1. Ga5Al3N7P (space group P3m1), Ge substituting for Ga (site 3 of 5), 1 in 15: PBEsol ΔE_sub 2.46 eV
2. orthorhombic BiRuO4 (space group Pbcn): r²SCAN (remark: not an altermagnet) spin polarisation of the current along its most favourable direction 0.00 %, largest altermagnetic splitting between spin-up and spin-down bands 0.00 eV, average altermagnetic (AM) splitting of opposite-spin bands 0.000 eV
3. trigonal Ra3Fe3TaSi2O14 (space group P321): r²SCAN+U shifted to the HSE06 gap direct-transition absorption onset at α = 1 × 10⁴ cm⁻¹ 4.30 eV, theoretical blueshift of the absorption onset from the bandgap 0.21 eV, direct-transition absorption onset at α = 10 × 10⁴ cm⁻¹ 4.58 eV, direct contribution to the absorption coefficient at 589 nm 0.00 per μm, ideal solar cell efficiency η (thickness L = 0.5 μm, direct absorption) 0.0 %
4. C6H8O4Zn (space group P-1): r²SCAN+rVV10 shear modulus 10.6 GPa, E 27.2 GPa, Poisson's ratio (μ) 0.28, ρ_calc 2.01 g/cm3, K 19.0 GPa, elastic anisotropy index Aᵁ 2.1
5. low-temperature orthorhombic La2NiO4, (110)-oriented surface, terminated by a half-occupied layer of Ni over La: r²SCAN+U surface LUMO depth below the bulk conduction band minimum 0.60 eV, direction-averaged surface stress (tensile positive) 0.1 N/m
6. La2AlWN5 (space group Ima2): r²SCAN volume per atom 13.6 Å³/atom
7. monoclinic MnGa2I6Cl2 (space group C2/m): r²SCAN+U+rVV10 largest spin magnetic moment in an atom-centered sphere 4.51 μB
8. orthorhombic SrAuSi3 (space group Fmm2): r²SCAN density of states N(E) averaged over approximately EF ± 0.4 eV 0.234 states/eV per atom
9. tetragonal ZrIr5P (space group P4/mmm): r²SCAN wavelength of the dip in reflectivity 570 nm, reflectivity at the dip 44 %
10. orthorhombic CaNiOs2O8 (space group Cmmm): r²SCAN+U E_f -1.56 eV atom⁻¹
11. rhombohedral DyH2I (space group R-3m): r²SCAN+rVV10 (remark: 4f levels left out) ΔE_hull 2 meV/atom, ρ_calc 6.91 g/cm3, ΔHf (incl. SOC) -1.064 eV atom⁻¹
12. Fe2O3 (space group Pna21), (010) surface, ending in O over half a plane of O and Fe: r²SCAN+U O surface-atom displacement along the outward normal, referenced to the slab center -0.02 Å